compound	space group	system	theory	remark	computed band gap E_g [eV]
MoNiP₂	P6₃/mmc, No. 194	-	r2SCAN	-	0.00
FeZn₂Cu	P4/mmm, No. 123	-	HSE06	-	0.00
Sn₂GeSi₉	P3m1, No. 156	uniaxial strain ∥ [0001]: -1.2%	r2SCAN	-	0.00
CrTeS	R-3m	-	HSE06	-	0.00
Ti4VAu3	P4/mmm	-	r2SCAN	-	0.00
Ru₂GaAlSi	I4mm, No. 107	-	r2SCAN	-	0.00
ScPd₂AgGa₂	P-3m1, No. 164	-	r2SCAN+D3(BJ)	-	0.00
LaAu₂Pt₃	Cmmm, No. 65	-	HSEsol	-	0.00
SrNdCo₃	Cmc2₁, No. 36	-	r2SCAN	4f levels left out	0.00
Pd8In2S	Immm	-	HSE06	-	0.00
YSeCl	Pmmn, No. 59	-	HSE06	-	3.17
Fr₂LiPS₄	Fddd, No. 70	-	HSE06	-	3.89
SrSn₃Ti₄O₁₂	Amm2, No. 38	uniaxial strain ∥ [010]: -1.5%	HSE06	-	2.40
LaAl₂N₃	Cmc2₁, No. 36	-	HSE06	-	2.77
NpCuAsH	P4/nmm	-	r2SCAN	-	0.00
BeZn3Te4	P-4m2	-	GW (G0W0 from r2SCAN)	-	2.88
C13H14N2O2S	P21	-	r2SCAN+rVV10	-	3.39
Sr₃ZnO₄	R-3c, No. 167	-	r2SCAN	-	2.68
SnPS₃	R-3, No. 148	-	HSE06	-	2.11
Mg₂AgGa₂Al₂	C2/m, No. 12	-	r2SCAN	-	0.00
RbMnTiCl₆	C2/c, No. 15	-	HSE06	-	2.74
KTaP₂	I-42d, No. 122	-	GW (G0W0 from PBEsol)	-	1.32
ZrFe₅Ge	Pnma, No. 62	-	r2SCAN	-	0.00
NiSn	Pmmn	-	r2SCAN	-	0.00
L12 Ni₃Ge	-	-	r2SCAN	-	0.00
MnAu2	I4/mmm	-	HSE06	-	0.00
C₃H₇NO₂	P2₁2₁2₁, No. 19	-	HSE06	-	7.03
MgZrCuAg	F-43m, No. 216	with the lattice vectors of MgZrAuAg	mBEEF	-	0.00
Nb₃InN	Cmcm, No. 63	-	HSEsol	-	0.00
KCuCrSe₂S	P2₁/m, No. 11	-	HSE06	-	0.00
La₂Au₃ZnAl₄	P-4m2, No. 115	-	r2SCAN	-	0.00
La₄CSe₃	P2/c, No. 13	(010)-oriented surface, t_film = 8.4 Å	MS-PBEl	-	0.00